Computed values

Calculations on HfNiSi2 (hafnium nickel silicide) in Pmn21, no. 31 with MACE-MPA-0 (machine-learned potential) yield a unit cell volume (Z = 2) of 112.2 Å³ and a volume per atom of 14.03 Å³. With r²SCAN+D3(BJ), we obtain for MgSb2F12 in P-1 a unit cell volume of 194.3 Å³ and a number of formula units Z of 1. Calculations on SrMg2Br6 in P-31m with r²SCAN yield a unit cell volume (9 atoms) of 272.3 Å³. With PET-OMat-S (machine-learned potential), we obtain for BeCd4S4Se in R3m, no. 160 a unit cell volume (hexagonal axes) of 733.9 Å³ and a number of atoms in the cell of 30. Calculations on NaLiCa2Cl6 (sodium lithium calcium chloride) in R3, no. 146 with HSE yield a unit cell volume (hexagonal axes, 30 atoms) of 755.8 Å³. Calculations on In3PAsSb in P3m1 with PET-OMat-S (machine-learned potential) yield a unit cell volume (6 atoms) of 184.7 Å³. With TM, we obtain for Ga2Fr2Sb2O in C2/m, no. 12 a unit cell volume of 429.9 Å³ and a number of atoms in the cell of 14. Calculations on FeCo2Pt intermetallic in Pmmm, no. 47 with GGA-PBEsol yield a unit cell volume (4 atoms) of 47.66 Å³. Calculations on LaInSe2 (lanthanum indium selenide) in P21/m, no. 11 with r²SCAN yield a unit cell volume (Z = 2) of 216.2 Å³ and a volume per atom of 27.03 Å³. Calculations on CaZn3F8 (calcium zinc fluoride) in Pm-3m, no. 221 with revPBE yield a unit cell volume (Z = 1) of 142.2 Å³. With r²SCAN, we obtain for Ta3NbPt8 intermetallic in Immm, no. 71 a unit cell volume of 388.2 Å³, a number of atoms in the cell of 24 and a volume per atom of 16.18 Å³. With HSE, we obtain for stannite ZnCu2GeTe4 a unit cell volume (Z = 2) of 439.8 Å³.